DFT results

With r²SCAN+rVV10 with HSE06 band edges, we obtain for a vertical Sb2Te2Se/hafnium nitride bromide heterostructure of monolayers a conduction-band offset (Sb2Te2Se minus HfNBr) of -0.392 eV.

With r²SCAN+rVV10 with HSE06 band edges, we obtain for a vertical molybdenum disulfide/gallium(II) sulfide heterostructure of monolayers a conduction-band offset (MoS2 minus GaS) of -0.645 eV.

With r²SCAN+rVV10 with HSE06 band edges, we obtain for a vertical WSSe/MoTeS heterostructure of monolayers a conduction-band offset (WSSe minus MoTeS) of 1.36 eV.

With r²SCAN+rVV10 with HSE06 band edges, we obtain for phosphorene on ZrS3 a conduction-band offset (phosphorene minus ZrS3) of 0.811 eV.

Calculations on BiOBr on In2Se3-tet with r²SCAN+rVV10 with HSE06 band edges yield a conduction-band offset (BiOBr minus In2Se3-tet) of -0.888 eV.

Calculations on a vertical magnesium thioaluminate/hafnium nitride iodide heterostructure of monolayers with r²SCAN+rVV10 with HSE06 band edges yield a conduction-band offset (MgAl2S4 minus HfNI) of 0.912 eV.

With r²SCAN+rVV10 with HSE06 band edges, we obtain for a vertical ZrSSe/platinum diselenide heterostructure of monolayers a conduction-band offset (ZrSSe minus PtSe2) of -0.781 eV.